1. Cs3SbAsI9 [P3m1]: PBE+D3(BJ) conventional cell volume (14 atoms) 608.2 Å³
2. Cu2HgSnTe4 [No. 40]: DFT-PBEsol conventional cell volume 943.5 Å³, number of atoms in the cell 32
3. Fr2LuInI6 [No. 225]: PET-MAD-S 1.6 (machine-learned potential) conventional cell volume (40 atoms) 1985 Å³
4. Sc2Te [Pnma]: DFT (r2SCAN) conventional cell volume 853.6 Å³, number of formula units Z 12
5. Sc5Co8Sn3 [No. 221]: DFT (r2SCAN) conventional cell volume (16 atoms) 242.7 Å³
6. theta-Ga2Cu: DFT-PBEsol conventional cell volume (Z = 1) 48.28 Å³, volume per atom 16.09 Å³
7. MgNiSi2O6 [No. 15]: r²SCAN+U conventional cell volume (40 atoms) 401.6 Å³
8. FeF4 [No. 121]: HSE06+D3(BJ) conventional cell volume 141.3 Å³, number of atoms in the cell 10
9. Cr3C2 [No. 63]: hybrid DFT (HSE06) conventional cell volume (Z = 4) 171.3 Å³, volume per atom 8.566 Å³
10. Y4S3O4 [No. 38]: hybrid DFT (HSE06) conventional cell volume (Z = 2) 369.1 Å³, volume per atom 16.78 Å³
11. Li4CuCl5 [P2/c]: DFT (r2SCAN) conventional cell volume 355.6 Å³, number of formula units Z 2
12. ordered In0.25Ga0.5Al0.25Sb [No. 160]: DFT-PBE conventional cell volume (hexagonal axes) 760.4 Å³, number of atoms in the cell 24
13. NaCl-type SnS: MACE-MPA-0 (machine-learned potential) conventional cell volume 201.1 Å³, number of atoms in the cell 8
14. B2PSb [No. 160]: revTPSS conventional cell volume (hexagonal axes) 176.9 Å³, number of formula units Z 3
15. Co3Cu4Ni [Pm]: EAM (force field) conventional cell volume 91.31 Å³, number of formula units Z 1
16. zinc-blende NbN: DFT-PBE conventional cell volume 107.4 Å³, number of atoms in the cell 8
17. h-MgO [No. 194]: PBE+D4 conventional cell volume 45.68 Å³, number of formula units Z 2
18. Zr3Nb2MoN6 [No. 156]: AM05 conventional cell volume 130.9 Å³, number of atoms in the cell 12, volume per atom 10.91 Å³
19. YWAs3 [No. 11]: DFT (r2SCAN) conventional cell volume 301.4 Å³, number of formula units Z 2, volume per atom 30.14 Å³
20. SrLiBi [No. 194]: DFT-PBEsol conventional cell volume (6 atoms) 171.3 Å³
21. Sc6As2PSe3 [No. 12]: HSE03 conventional cell volume 478.0 Å³, number of formula units Z 2
22. Ta11W5Bi [P4/nmm]: r²SCAN+rVV10 conventional cell volume 608.6 Å³, number of formula units Z 2
23. CuMoO4 [No. 63]: r²SCAN+U conventional cell volume (24 atoms) 306.7 Å³
24. LaMg3Ru2 [P6/mmm]: DFT (r2SCAN) conventional cell volume 121.9 Å³, number of formula units Z 1